* Co5Al (space group Cmmm): r2SCAN site moments (Al) -0.06 μB
* I-42d MgSiAs2(101) on Pnma Sb2Se3(100): r²SCAN+rVV10 work of separation 0.36 J/m², shortest distance across 2.42 Å, interface dipole 0.22 eV
* YBi3Cr4O12 (space group Pm): r²SCAN+U switching barrier upper bound 83.7 meV/atom, polar well depth upper bound 83.7 meV/atom, ideal switching field upper bound 247 MV/cm, non-polar reference's energy above the crystal 83.7 meV/atom
* Sc2Ta3C4 (space group C2/m): r2SCAN elastic constant (C44) 135 GPa, elastic constant (C55) 131 GPa, elastic constant (C66) 175 GPa, elastic constant (C15) -4.7 GPa, elastic constant (C25) -6.2 GPa, elastic constant (C35) 8.1 GPa
* tetragonal YOF (space group P4/nmm), holes: HSE06 + spin-orbit coupling Seebeck coefficient at 900 K (doping 1e+18 per cm³) 866 μV/K, Seebeck coefficient at 900 K (doping 1e+19 per cm³) 667 μV/K, Seebeck coefficient at 900 K (doping 1e+20 per cm³) 469 μV/K, Seebeck coefficient at 900 K (doping 1e+21 per cm³) 270 μV/K
* AlSiCN (space group P3m1), at T = 300 K: r2SCAN lattice thermal conductivity (a) 340 W/(m K), lattice thermal conductivity (b) 340 W/(m K), lattice thermal conductivity (c) 230 W/(m K)
* P6/mmm LaZn5(0001) on I4/mmm WSi2(110): r²SCAN+rVV10 work of separation 3.05 J/m², shortest distance across 2.53 Å, contact potential 0.510 eV
* Mg2Pd2Si (space group C2/c): r2SCAN calculated band gap 0.00 eV
* Ti2MoSi2 (space group P4/mbm): r2SCAN states at the Fermi level per eV per atom of its element (Ti 3d) 0.45, states at the Fermi level per eV per atom of its element (Mo 4d) 0.49, states at the Fermi level per eV per atom of its element (Si 3p) 0.073
* KMnHfS3 (space group Cmcm): r2SCAN field gradient Vzz (K) 1.17 ×10²¹ V/m², field gradient's asymmetry (K) 0.38, quadrupole coupling size (K) 1.71 MHz, highest NQR line (K) 0.877 MHz, field gradient Vzz (Mn) -4.32 ×10²¹ V/m², field gradient's asymmetry (Mn) 0.05
* La2AuSn (space group Amm2), 119Sn Mössbauer spectrum: r2SCAN isomer shift against CaSnO3 or SnO2 (Sn) 1.89 mm/s, quadrupole splitting (Sn) 0.75 mm/s, field gradient Vzz (Sn) -8.39 ×10²¹ V/m², field gradient's asymmetry (Sn) 0.70
* C30H22Co2N4O10 (space group P-1): r²SCAN+rVV10 nearest neighbours (H–O) 1.00 Å, nearest neighbours (H–C) 1.08 Å, nearest neighbours (C–O) 1.26 Å, nearest neighbours (N–C) 1.34 Å, nearest neighbours (C–C) 1.38 Å, nearest neighbours (Co–O) 1.97 Å
* orthorhombic inverse perovskite Ca3SiO (space group Pnma), P interstitial defect: the study of a defect (r²SCAN, against HSE06's band edges) defect's formation energy in mid-gap, under the growth that favours it 2.09 eV, interstitial's formation energy in mid-gap, from its element -0.55 eV
* SrErCuS3 (space group Cmcm), holes: HSE06 highest power factor over relaxation time (300 K) 8.9 ×10¹⁰ W/(m K² s), highest power factor over relaxation time (600 K) 26 ×10¹⁰ W/(m K² s), highest power factor over relaxation time (900 K) 40 ×10¹⁰ W/(m K² s)
* Mg2HfRh3 (space group P-3m1): r2SCAN volume 15.5 Å³/atom
* Pd4ZnO8 (space group R-3m): PBEsol+DMFT largest lasting moment of a d shell in the paramagnet 1.654 μB, largest instantaneous moment of a d shell 1.744 μB